Sc2SbTe in P4/mmm
functional: r²SCAN+rVV10
elastic constant C11: 125 GPa
elastic constant C12: 69.6 GPa
elastic constant C13: 21.6 GPa
elastic constant C33: 174 GPa
elastic constant C44: 29.1 GPa
elastic constant C66: 75.5 GPa

La5Al in C2/m
functional: r²SCAN
elastic constant C44: 24.3 GPa
elastic constant C55: 16.4 GPa
elastic constant C66: 22.0 GPa
elastic constant C15: -5.4 GPa
elastic constant C25: -3.0 GPa
elastic constant C35: 7.5 GPa

La2CuGe in P2_1/m
functional: r²SCAN
elastic constant C11: 83.9 GPa
elastic constant C12: 31.6 GPa
elastic constant C13: 42.6 GPa
elastic constant C22: 99.9 GPa
elastic constant C23: 40.8 GPa
elastic constant C33: 75.4 GPa

KV4O8 in C2/m
functional: r²SCAN+U
elastic constant C11: 195 GPa
elastic constant C12: 92.5 GPa
elastic constant C13: 116 GPa
elastic constant C22: 302 GPa
elastic constant C23: 97.0 GPa
elastic constant C33: 220 GPa

Ag5Al2F12 in C2/m
functional: r²SCAN
elastic constant C44: 5.2 GPa
elastic constant C55: 7.5 GPa
elastic constant C66: 12.1 GPa
elastic constant C15: 15.8 GPa
elastic constant C25: 6.6 GPa
elastic constant C35: -0.2 GPa

BaPtP in P2_1/c
functional: r²SCAN+rVV10
elastic constant C44: 60.5 GPa
elastic constant C55: 41.9 GPa
elastic constant C66: 29.6 GPa
elastic constant C15: -14.4 GPa
elastic constant C25: -3.8 GPa
elastic constant C35: -24.2 GPa

Sm4MgRh in F-43m
functional: r²SCAN
elastic constant C11: 82.3 GPa
elastic constant C12: 37.5 GPa
elastic constant C44: 25.5 GPa

Pr8B7Cl7 in P-1
functional: r²SCAN
elastic constant C24: 2.2 GPa
elastic constant C25: -0.1 GPa
elastic constant C26: 0.0 GPa
elastic constant C34: 6.7 GPa
elastic constant C35: -0.2 GPa
elastic constant C36: -0.1 GPa

Cs2SeI4 in I4/mmm
functional: r²SCAN+rVV10
elastic constant C11: 16.8 GPa
elastic constant C12: 5.3 GPa
elastic constant C13: 6.9 GPa
elastic constant C33: 15.2 GPa
elastic constant C44: 7.2 GPa
elastic constant C66: 4.8 GPa

Mg2Pd2Zn3 in C2/m
functional: r²SCAN
elastic constant C11: 75.7 GPa
elastic constant C12: 68.0 GPa
elastic constant C13: 68.5 GPa
elastic constant C22: 138 GPa
elastic constant C23: 91.4 GPa
elastic constant C33: 125 GPa

BaMnAgP in P4/nmm
functional: r²SCAN
elastic constant C11: 92.5 GPa
elastic constant C12: 26.1 GPa
elastic constant C13: 25.5 GPa
elastic constant C33: 71.2 GPa
elastic constant C44: 14.9 GPa
elastic constant C66: 37.0 GPa

Ca2MnWN4 in Pmn21
functional: r²SCAN
elastic constant C11: 165 GPa
elastic constant C12: 78.9 GPa
elastic constant C13: 75.6 GPa
elastic constant C22: 160 GPa
elastic constant C23: 88.8 GPa
elastic constant C33: 114 GPa

TiV2Pd in Ama2
functional: r²SCAN
elastic constant C44: 94.4 GPa
elastic constant C55: 64.6 GPa
elastic constant C66: 63.8 GPa

Mo3FeB3 in Cmcm
functional: r²SCAN
elastic constant C44: 184 GPa
elastic constant C55: 230 GPa
elastic constant C66: 232 GPa

AuSbAs2 in C2/m
functional: r²SCAN
elastic constant C11: 181 GPa
elastic constant C12: 36.0 GPa
elastic constant C13: 48.3 GPa
elastic constant C22: 125 GPa
elastic constant C23: 61.2 GPa
elastic constant C33: 83.9 GPa

NiRuAs4 in P2/m
functional: r²SCAN
elastic constant C46: -5.2 GPa